Q: What does DFT-PBEsol give for Re3Mn3In2C2 (P4mm) (remark: not the ground state)?
A: The net magnetisation per formula unit is 6.50 μ_B.

Task: estimate the DFT-r2SCAN result for CdZnSb2 (P212121).
Answer: net magnetisation per formula unit 0.00 μ_B

Q: What does DFT-PBEsol give for FePt2Ni (Pmm2) (remark: another spin order may be lower)?
A: The net magnetisation per formula unit is 4.27 μ_B.

Task: estimate the optB86b-vdW result for ScRuNOF6 (Cm).
Answer: net magnetisation per formula unit 0.00 μ_B

Task: estimate the DFT-r2SCAN result for Ta4FeGa (P3m1).
Answer: net magnetisation per formula unit 0.00 μ_B

Q: What does WC give for kutnohorite CaMnC2O6 (remark: other calculations of this phase find no net moment)?
A: The net magnetisation per formula unit is 5.0 μ_B.

Task: estimate the DFT-r2SCAN result for Ca2CoCuO4 (Cmmm) (remark: doubtful; another spin order may be lower).
Answer: net magnetisation per formula unit 2.01 μ_B

Task: estimate the DFT-PBEsol result for MnFeCo6Ni6 (P-6) (remark: another spin order may be lower).
Answer: net magnetisation per formula unit 18.74 μ_B

Task: estimate the DFT-r2SCAN result for PuGeF7 (P21).
Answer: net magnetisation per formula unit 5.00 μ_B

Task: estimate the DFT-r2SCAN result for Li2MgAu (F-43m).
Answer: net magnetisation per formula unit 0.00 μ_B

Q: What does DFT-r2SCAN give for SrZnVO4 (I4mm) (remark: another spin order may be lower)?
A: The net magnetisation per formula unit is 0.98 μ_B.

Task: estimate the DFT-r2SCAN result for Ti3Nb3Ge2 (R32).
Answer: net magnetisation per formula unit 1.30 μ_B

Task: estimate the DFT-r2SCAN result for ScFe3Co8Ga4 (R-3m).
Answer: net magnetisation per formula unit 15.80 μ_B

Q: What does DFT-HSE06 give for coesite-type BeF2?
A: The net magnetisation per formula unit is 0.00 μ_B.

Task: estimate the r2SCANh result for NiCd4Zn3Sn8Sb16 (I-4).
Answer: net magnetisation per formula unit 0.00 μ_B

Q: What does DFT-r2SCAN give for YCo3Ge2 (P6/mmm)?
A: The net magnetisation per formula unit is 0.00 μ_B.